* tetragonal CaRhAs [I4/mmm, No. 139]: r2SCAN energy above hull (E_hull) 23 meV per atom, E_coh per atom 4.45 eV atom⁻¹, electronic density of states at the Fermi level N(EF) 0.56 per eV per atom, bare electronic specific heat coefficient γ 3.93 mJ/(mol K²), D_calc 6.16 g/cm³
* tetragonal Co2AlSi [P4/mmm, No. 123]: PBEsol+DMFT electronic specific-heat coefficient γ 21.844 mJ/(mol K²)
* a-Si0.603C0.397:H (32 at.% H, 2.045 g/cc): r2SCAN+rVV10 (remark: a learned potential made the glass; the alloy has partly unmixed) S_vib at T = 300 K 1.25 k_B per atom, vibrational zero-point energy 138 meV per atom
* hexagonal SrCa5Mg3 [P6_3/mcm, No. 193]: r2SCAN energy above hull (E_hull) 60 meV per atom, E_coh per atom 1.93 eV atom⁻¹, electronic density of states at the Fermi level N(EF) 0.90 per eV per atom, bare electronic specific heat coefficient γ 19.17 mJ/(mol K²), D_calc 1.82 g/cm³
* Y2Mn3Al9 [Cmcm]: r2SCAN energy above hull (E_hull) 36 meV per atom, E_coh per atom 3.97 eV atom⁻¹, electronic density of states at the Fermi level N(EF) 0.32 per eV per atom, bare electronic specific heat coefficient γ 10.5 mJ/(mol K²), D_calc 4.08 g/cm³
* SrAu2(SO4)4 [Fddd]: r2SCAN S_vib at 50 K 67 J/(mol K), S_vib at 100 K 161 J/(mol K), S_vib at 200 K 322 J/(mol K), S_vib at 298 K 455 J/(mol K), S_vib at 600 K 759 J/(mol K), S_vib at 1000 K 1024 J/(mol K)
* monoclinic Pt5Ni7(001) slab [C2/m, No. 12], 11.0 Å film: PBEsol+DMFT electronic specific-heat coefficient γ 153.8 mJ/(mol K²)
* monoclinic Sr2Ag2In [C2/c, No. 15]: r2SCAN energy above hull (E_hull) 1 meV per atom, E_coh per atom 2.74 eV atom⁻¹, electronic density of states at the Fermi level N(EF) 0.62 per eV per atom, bare electronic specific heat coefficient γ 7.35 mJ/(mol K²), D_calc 5.93 g/cm³